Simulation summary

| Formula | Symmetry | Theory | Result |
|---|---|---|---|
| BaAl2Se2S2 | Cccm | HSE06 | unit cell volume 774.5 Å³; number of formula units Z 4 |
| trigonal TlSrO$_6$Br | #149 | LDA | cell volume V 126.4 Å³; number of formula units Z 1; volume per atom 14.05 Å³ |
| MgIn2Se4 | Fd-3m | PET-OMat-S (machine-learned potential) | volume of the conventional unit cell (56 atoms) 1505 Å³ |
| triclinic Sb$_2$SnSe$_5$ | #1 | rVV10 | unit-cell volume (Z = 1) 266.1 Å³; volume per atom 33.26 Å³ |
| rhombohedral GePb$_6$C$_6$Sn | #160 | MACE-MPA-0 (machine-learned potential) | unit cell volume (hexagonal axes) 844.0 Å³; number of formula units Z 3; volume per atom 20.10 Å³ |
| Mg3Ni2In12 | I4/mmm | r²SCAN | volume of the conventional unit cell 770.1 Å³; number of formula units Z 2; volume per atom 22.65 Å³ |
| tetragonal MnLiNaBr$_4$ | #82 | PBEsol | unit cell volume 442.5 Å³; number of atoms in the cell 14 |
| fcc In | - | PBEsol | conventional cell volume (4 atoms) 102.4 Å³; volume per atom 25.61 Å³ |
| tetragonal FeIrCaGe$_2$ | #119 | LDA | unit cell volume (10 atoms) 163.9 Å³ |
| monoclinic CuAsF$_5$ | #15 | r2SCAN+rVV10 | conventional cell volume (28 atoms) 365.1 Å³ |
| tetragonal AlCuAg$_2$ | #123 | rev-vdW-DF2 | volume of the conventional unit cell (4 atoms) 61.03 Å³; volume per atom 15.26 Å³ |
| hexagonal Ir$_3$LaB$_2$ | #191 | r2SCAN+rVV10 | unit cell volume (Z = 1) 82.62 Å³; volume per atom 13.77 Å³ |
| hexagonal Li$_3$As | #191 | PBEsol | cell volume (Z = 1) 85.08 Å³ |
| trigonal Si$_3$Ge$_2$Sn | #156 | PBEsol | cell volume 139.3 Å³; number of formula units Z 1 |
| CuCd | Pnma | PBEsol | unit cell volume 123.5 Å³; number of formula units Z 4 |
| rhombohedral Zn$_3$Mg$_2$Te$_5$ | #160 | PET-OMat-S (machine-learned potential) | unit cell volume (hexagonal axes) 945.2 Å³; number of formula units Z 3 |
| tetragonal CoZn$_3$ | #139 | HSE06 | unit cell volume 101.9 Å³; number of formula units Z 2 |
| rhombohedral Zn$_3$HgS$_3$Te | #160 | r2SCANh+SOC | volume of the unit cell (hexagonal axes) 550.5 Å³; number of formula units Z 3 |
| Sr2NaO2Br | R-3m | SevenNet-l3i5 (machine-learned potential) | unit cell volume (hexagonal axes, Z = 3) 439.5 Å³ |
| tetragonal WBeO$_4$ | #141 | r²SCAN | cell volume (24 atoms) 215.5 Å³ |
| monoclinic ZnCa$_2$SbP | #11 | r2SCAN+rVV10 | volume of the unit cell 262.6 Å³; number of atoms in the cell 10 |
| ZrPt2In7 | I4/mmm | r²SCAN | conventional cell volume 440.6 Å³; number of formula units Z 2; volume per atom 22.03 Å³ |
| 8H-SiC | #186 | HSE06 | unit cell volume 164.2 Å³; number of atoms in the cell 16; volume per atom 10.26 Å³ |
| rhombohedral HfGa$_2$BaO$_6$ | #148 | HSE06 | volume of the unit cell (hexagonal axes) 449.3 Å³; number of formula units Z 3 |
| triclinic KB$_2$BiO$_6$ | #2 | SevenNet-0 (machine-learned potential) | unit cell volume (Z = 1) 141.5 Å³ |
| orthorhombic GeSeS$_2$ | #19 | r²SCAN | unit-cell volume 420.3 Å³; number of atoms in the cell 16; volume per atom 26.27 Å³ |
| rhombohedral ScZnAsSe | #160 | LAK | unit cell volume (hexagonal axes, 12 atoms) 321.2 Å³ |
| Sr2Sb2O5 | C2/m | MACE-MPA-0 (machine-learned potential) | unit cell volume 333.0 Å³; number of atoms in the cell 18; volume per atom 18.50 Å³ |
| In<sub>2</sub>GaAlN<sub>4</sub> | Cm | PBEsol | unit cell volume 209.6 Å³; number of formula units Z 2; volume per atom 13.10 Å³ |
| Ta3Ir4Ga | C2/m | r²SCAN | volume of the unit cell 495.0 Å³; number of atoms in the cell 32 |
| monoclinic In$_2$Te$_3$ | #9 | r2SCAN+rVV10 | volume of the conventional unit cell (20 atoms) 721.8 Å³ |
| orthorhombic PdPtGeSi | #26 | RPBE | unit cell volume 131.2 Å³; number of atoms in the cell 8 |